{"formula": "tetragonal Zn3GeAs2S2", "sg": "P-4m2", "xc": "r2SCAN", "total magnetic moment [μB per formula unit]": 0.00}
{"formula": "orthorhombic Lu-Pd-Ga compound LuPdGa2", "sg": "Cmcm", "xc": "r2SCAN+rVV10", "total magnetic moment [μB per formula unit]": 0.00}
{"formula": "monoclinic Ta-Pd compound TaPd2", "sg": "C2/m", "xc": "r2SCAN", "total magnetic moment [μB per formula unit]": 0.00}
{"formula": "monoclinic Fe2O(AsO4)", "sg": "C2/c", "xc": "PBE0", "total magnetic moment [μB per formula unit]": 0.00}
{"formula": "Hg7Cd5", "sg": "C2/m", "xc": "r2SCAN", "total magnetic moment [μB per formula unit]": 0.00}
{"formula": "trigonal gold selenide (AuSe2)", "sg": "P-3m1", "xc": "optB86b-vdW", "total magnetic moment [μB per formula unit]": 0.00}
{"formula": "hexagonal Ac-Ga compound AcGa2", "sg": "P6/mmm", "xc": "r2SCAN", "total magnetic moment [μB per formula unit]": 0.00}
{"formula": "tetragonal nickel platinum oxide (NiPtO2)", "sg": "I4122", "xc": "r2SCAN+U", "total magnetic moment [μB per formula unit]": 0.00}
{"formula": "tetragonal lead manganese selenide (PbMnSe2)", "sg": "I41/amd", "xc": "LDA", "total magnetic moment [μB per formula unit]": 0.00}
{"formula": "cubic antiperovskite K3OBr", "xc": "r2SCAN+rVV10", "total magnetic moment [μB per formula unit]": 0.00}
{"formula": "monoclinic niobium ruthenium sulfide (NbRuS4)", "sg": "Pc", "xc": "r2SCAN+rVV10", "total magnetic moment [μB per formula unit]": 0.00}
{"formula": "monoclinic BaSr3Cu2Si4O14", "sg": "Cm", "xc": "r2SCAN", "remark": "another spin order may be lower", "total magnetic moment [μB per formula unit]": 2.00}
{"formula": "FeOsCl8", "sg": "C2/c", "xc": "r2SCAN", "total magnetic moment [μB per formula unit]": 0.00}
{"formula": "monoclinic sodium copper aluminum telluride (NaCuAl2Te4)", "sg": "C2/m", "xc": "r2SCAN+rVV10", "total magnetic moment [μB per formula unit]": 0.00}
{"formula": "monoclinic lithium copper tantalum oxide (Li4CuTaO6)", "sg": "C2", "xc": "r2SCAN", "total magnetic moment [μB per formula unit]": 0.00}
{"formula": "trigonal calcium zinc nitride (CaZn2N2)", "sg": "P-3m1", "xc": "HSE06", "total magnetic moment [μB per formula unit]": 0.00}
{"formula": "Mn(NH2)2", "sg": "Ibam", "xc": "r2SCAN", "total magnetic moment [μB per formula unit]": 0.00}
{"formula": "CsAg2VSeS3", "sg": "Pna21", "xc": "r2SCAN+rVV10", "total magnetic moment [μB per formula unit]": 0.00}
{"formula": "ScBi2FeO6", "sg": "R3", "xc": "AM05+U", "remark": "not the ground state", "total magnetic moment [μB per formula unit]": 5.0}
{"formula": "tetragonal lithium europium fluoride (LiEuF4)", "sg": "I41/a", "xc": "r2SCAN", "total magnetic moment [μB per formula unit]": 0.00}
{"formula": "rhombohedral manganese nickel fluoride (MnNiF6)", "sg": "R-3", "xc": "LDA+U", "total magnetic moment [μB per formula unit]": 5.00}
{"formula": "monoclinic SrLaFeWO6", "sg": "P21/m", "xc": "r2SCAN+U", "total magnetic moment [μB per formula unit]": 0.00}
{"formula": "tetragonal Cr-Ru-Ga compound Cr2Ru3Ga", "sg": "P4/mmm", "xc": "BEEF-vdW", "remark": "another spin order may be lower", "total magnetic moment [μB per formula unit]": 3.20}
{"formula": "Rb6S5F2", "sg": "P1", "xc": "r2SCAN+rVV10", "total magnetic moment [μB per formula unit]": 0.00}
{"formula": "RuPd", "sg": "P4/nmm", "xc": "r2SCAN", "total magnetic moment [μB per formula unit]": 0.00}
{"formula": "RhAu", "sg": "Fddd", "xc": "PBEsol", "remark": "another spin order may be lower", "total magnetic moment [μB per formula unit]": 0.82}
{"formula": "beta-ZnB4O7", "xc": "r2SCAN", "total magnetic moment [μB per formula unit]": 0.00}
{"formula": "monoclinic sodium titanium chromium oxide (Na6TiCrO7)", "sg": "Pc", "xc": "PBE+U", "remark": "another spin order may be lower", "total magnetic moment [μB per formula unit]": 2.00}
{"formula": "tetragonal strontium lanthanum titanium oxide (SrLaTiO4)", "sg": "P4/nmm", "xc": "r2SCAN", "total magnetic moment [μB per formula unit]": 0.00}
{"formula": "T′-Nd2CuO4", "xc": "PBE", "remark": "other calculations of this phase find no net moment", "total magnetic moment [μB per formula unit]": 5.63}
{"formula": "hexagonal yttrium cobalt boride (Y2Co7B3)", "sg": "P6/mmm", "xc": "PBE", "total magnetic moment [μB per formula unit]": 3.79}
{"formula": "ScGeSe", "sg": "P-3m1", "xc": "HSE06+D3", "total magnetic moment [μB per formula unit]": 0.00}